Computed values

1. rhombohedral BiFeO₃ (112̄0)/rhombohedral LaAlO₃ (101̄4) heterostructure: r²SCAN+rVV10 with HSE06 band edges valence band offset of BiFeO₃ with respect to LaAlO₃ 0.693 eV, conduction band offset of BiFeO₃ with respect to LaAlO₃ -1.17 eV
2. monoclinic AlGa₃N₄ (010) [wurtzite (11-20)]/cubic SiGe (110) heterostructure: r²SCAN+rVV10 with HSE06 band edges valence band offset of AlGa₃N₄ with respect to SiGe -2.10 eV, conduction band offset of AlGa₃N₄ with respect to SiGe 0.63 eV
3. tetragonal Cu₂CdSiTe₄ (103)/rhombohedral AgScO₂ (0001) heterostructure: r²SCAN+rVV10 with HSE06 band edges valence band offset of Cu₂CdSiTe₄ with respect to AgScO₂ 0.764 eV, conduction band offset of Cu₂CdSiTe₄ with respect to AgScO₂ -1.62 eV
4. cubic CaF₂ (111)/orthorhombic AgCuS (001) heterostructure: r²SCAN+rVV10 with HSE06 band edges valence band offset of CaF₂ with respect to AgCuS -4.75 eV, conduction band offset of CaF₂ with respect to AgCuS 3.61 eV
5. tetragonal BaCu₂O₂ (001)/cubic CaS (100) heterostructure: r²SCAN+rVV10 with HSE06 band edges valence band offset of BaCu₂O₂ with respect to CaS 0.06 eV, conduction band offset of BaCu₂O₂ with respect to CaS -0.75 eV
6. cubic CaSe (100)/tetragonal AgGaS₂ (101) heterostructure: r²SCAN+rVV10 with HSE06 band edges valence band offset of CaSe with respect to AgGaS₂ 0.104 eV, conduction band offset of CaSe with respect to AgGaS₂ 0.679 eV
7. C2/c Y2SiO5(11-1) on Fm-3m Mg2Sn(111): r²SCAN+rVV10 with HSE06 band edges valence band offset of Y₂SiO₅ with respect to Mg₂Sn -5.09 eV, conduction band offset of Y₂SiO₅ with respect to Mg₂Sn 1.43 eV
8. cubic GaP (110)/cubic ZrCoBi (110) heterostructure: r²SCAN+rVV10 with HSE06 band edges valence band offset of GaP with respect to ZrCoBi -0.21 eV, conduction band offset of GaP with respect to ZrCoBi 0.70 eV
9. Pnma GeS(100) on R-3m MgCN2(11-20): r²SCAN+rVV10 with HSE06 band edges valence band offset of GeS with respect to MgCN₂ 0.96 eV, conduction band offset of GeS with respect to MgCN₂ -2.37 eV
10. orthorhombic SrCaSi (001)/monoclinic Bi₂Se₃O₁₀ (100) heterostructure: r²SCAN+rVV10 with HSE06 band edges valence band offset of SrCaSi with respect to Bi₂Se₃O₁₀ 4.23 eV
11. orthorhombic Ag₅SbS₄ (110)/hexagonal MnTe (0001) heterostructure: r²SCAN+rVV10 with HSE06 band edges valence band offset of Ag₅SbS₄ with respect to MnTe -0.78 eV, conduction band offset of Ag₅SbS₄ with respect to MnTe -0.36 eV
12. orthorhombic PtO₂ (010)/orthorhombic YCrO₃ (001) heterostructure: r²SCAN+rVV10 with HSE06 band edges valence band offset of PtO₂ with respect to YCrO₃ 0.661 eV, conduction band offset of PtO₂ with respect to YCrO₃ -1.66 eV